MACE-MPA-0 (machine-learned potential) gives Zr2AlSi2 in Immm a volume of the conventional unit cell (10 atoms) of 169.6 Å³.